DFT results

compound; space group; method; remark; result
orthorhombic NiZnGa; Pmmm; DFT-r2SCAN; -; "unscreened plasma energy of free electrons 6.47 eV; least unscreened plasma energy over polarisations 5.66 eV; lowest plasmon 14.39 eV; plasmonic quality −ε1/ε2 at 633 nm 0.41; sunlight absorbed by an opaque piece 39 %; daylight through a 10 nm film 47 %"
orthorhombic VTe; Cmcm; DFT-PBEsol; -; largest spin moment on one atom 1.856 μB
CuGa2(SeO3)4; P21/c; r²SCAN+rVV10; -; net moment 0.00 μB per atom
orthorhombic CuSbTe(010) surface; Pbcn; DFT-r2SCAN; -; surface energy 0.34 J/m²
monoclinic Cu2ZrSe3; P21/m; mBEEF; -; calculated band gap 0.54 eV
orthorhombic Ti8Pt7Al15; Imm2; DFT-r2SCAN; -; "resistivity times mean free path along worst axis 235 ×10⁻¹⁶ Ω m²; spin polarisation of current 5 %"
tetragonal Mn2RhIr9; P4/mmm; DFT-r2SCAN; -; "field gradient Vzz (Mn) -0.91 ×10²¹ V/m²; field gradient's asymmetry (Mn) 0.00; quadrupole coupling size (Mn) 7.27 MHz; highest NQR line (Mn) 2.18 MHz; field gradient Vzz (Rh) 0.81 ×10²¹ V/m²; field gradient's asymmetry (Rh) 0.00"
YMg2Au2Zn2; R-3m; DFT-r2SCAN; metallic, and in good metals electrons carry most of the heat; "bulk over shear modulus 2.66; longitudinal sound speed 3.84 km/s; transverse sound speed 1.92 km/s; mean sound speed 2.15 km/s; Debye temperature 238 K; minimum lattice thermal conductivity 0.59 W/(m K)"
tetragonal MnF3; P4/m; r²SCAN+U; -; "electrons per atom (filled shells, Mn 3d) 4.7; band centre from the valence band top (filled shells, Mn 3d) -3.99 eV; electrons per atom (filled shells, F 2p) 5.6; band centre from the valence band top (filled shells, F 2p) -4.12 eV"
cubic CrCo3; Pm-3m; PET-OMat-S (machine-learned potential); -; "shear modulus (Hill average) 127.6 GPa; Young's modulus (Hill average) 285.0 GPa; elastic constant C11 223.4 GPa; elastic constant C12 74.35 GPa; elastic constant C44 182.8 GPa; Poisson's ratio (Hill average) 0.117"
Zr2N; I41/amd; DFT-HSE06; -; calculated band gap 0.00 eV
trigonal Li2PaBr6; P-31m; r²SCAN+rVV10 shifted to the HSE06 gap; -; "onset of direct absorption at 1 per μm 3.38 eV; calculated onset above band gap 0.05 eV; onset of direct absorption at 10 per μm 5.89 eV; direct absorption at 589 nm 0.00 per μm; efficiency of an ideal solar cell 0.5 μm thick by direct absorption 0.4 %"